{"compound": "Nb6Mo2CoNi3Cu4", "space_group": "Fmm2", "method": "DFT-r2SCAN", "remark": "another spin order may be lower", "total magnetic moment per formula unit [μB]": 0.68}
{"compound": "MnFeVO6", "space_group": "P21", "method": "r2SCAN+U", "net magnetic moment per formula unit [μB]": 0.00}
{"compound": "NiMn2S4", "space_group": "C2/m", "method": "TASK", "remark": "not the ground state; doubtful", "total spin moment [μB per formula unit]": 5.71}
{"compound": "ScTi3O8", "space_group": "P-1", "method": "r2SCAN+U", "remark": "the magnetic order is undecided", "total magnetic moment per formula unit [μB]": 1.00}
{"compound": "LiZnMnF6", "space_group": "P321", "method": "PBE+U", "remark": "another spin order may be lower", "total spin moment per formula unit [μB]": 4.00}
{"compound": "Hg2TlI", "space_group": "Cmcm", "method": "r2SCAN+rVV10", "total spin moment per formula unit [μB]": 0.00}
{"compound": "Y2MoN3", "space_group": "Pm", "method": "DFT-r2SCAN", "magnetic moment per formula unit [μB]": 0.00}
{"compound": "YRh5", "space_group": "P6/mmm", "method": "DFT-PBE", "total magnetic moment per formula unit [μB]": 0.00}
{"compound": "BeH(BH4)", "space_group": "Cc", "method": "DFT-PBE", "total magnetic moment [μB per formula unit]": 0.00}
{"compound": "C14 Laves phase ThTc2", "method": "DFT-r2SCAN", "total magnetic moment per formula unit [μB]": 0.00}
{"compound": "BaBi2O4", "space_group": "P21/m", "method": "DFT-r2SCAN", "magnetic moment [μB per formula unit]": 0.00}
{"compound": "VCl2", "space_group": "Pmmn", "method": "r2SCAN+U", "net moment [μB/formula unit]": 0.00}
{"compound": "Pb2FeRuO6", "space_group": "R3", "method": "r2SCAN+rVV10", "net moment [μB per formula unit]": 0.00}
{"compound": "LiCrS2", "space_group": "R-3m", "method": "DFT-r2SCAN", "total magnetic moment per formula unit [μB]": 0.00}
{"compound": "BeCdGe2As4", "space_group": "I-4", "method": "DFT-HSE06", "net moment [μB/formula unit]": 0.00}
{"compound": "Mn2FePtNi2", "space_group": "P4mm", "method": "WC", "remark": "another spin order may be lower", "net magnetic moment per formula unit [μB]": 11.58}
{"compound": "iron platinum", "space_group": "Pm-3m", "method": "WC", "remark": "not the ground state", "total spin moment per formula unit [μB]": 3.44}
{"compound": "SrBeO2", "space_group": "I-42d", "method": "DFT-r2SCAN", "magnetic moment [μB per formula unit]": 0.00}
{"compound": "HfZr2VS8", "space_group": "Amm2", "method": "DFT-PBEsol", "remark": "another spin order may be lower", "magnetic moment [μB per formula unit]": 1.00}
{"compound": "caesium hydride", "space_group": "Pm-3m", "method": "r2SCAN+rVV10", "total magnetic moment [μB per formula unit]": 0.00}
{"compound": "Ba2CoCuN2", "space_group": "Pmmm", "method": "DFT-r2SCAN", "magnetic moment [μB/formula unit]": 0.07}
{"compound": "La2CdVO6", "space_group": "P21/c", "method": "DFT-r2SCAN", "remark": "another spin order may be lower", "net moment per formula unit [μB]": 1.0}
{"compound": "MnGeS4", "space_group": "C2/m", "method": "DFT-r2SCAN", "remark": "other calculations of this phase find no net moment", "net moment per formula unit [μB]": 2.93}
{"compound": "TlCu31O48", "space_group": "R3", "method": "r2SCAN+U", "magnetic moment [μB/formula unit]": 2.00}
{"compound": "defect chalcopyrite zinc aluminum telluride", "method": "DFT-r2SCAN", "net magnetic moment per formula unit [μB]": 0.00}
{"compound": "orthorhombic iridium monosilicide", "method": "PBE0", "net magnetic moment [μB/formula unit]": 0.00}
{"compound": "Ga6Te7I4", "space_group": "Imm2", "method": "DFT-r2SCAN", "total spin moment per formula unit [μB]": 0.00}
{"compound": "magnesite (magnesium carbonate)", "method": "r2SCAN+rVV10", "magnetic moment per formula unit [μB]": 0.00}
{"compound": "CsK2CoO2", "space_group": "I4/mmm", "method": "DFT-r2SCAN", "net magnetic moment [μB per formula unit]": 0.00}
{"compound": "CaMn2NP", "space_group": "Cmcm", "method": "DFT-HSE06", "remark": "other calculations of this phase find no net moment", "total spin moment per formula unit [μB]": 6.83}
{"compound": "CaCu3Sn4O12", "space_group": "Im-3", "method": "r2SCAN+U", "magnetic moment [μB/formula unit]": 3.0}
{"compound": "Sc2MnAl", "space_group": "P4/mmm", "method": "DFT-r2SCAN", "magnetic moment [μB per formula unit]": 3.01}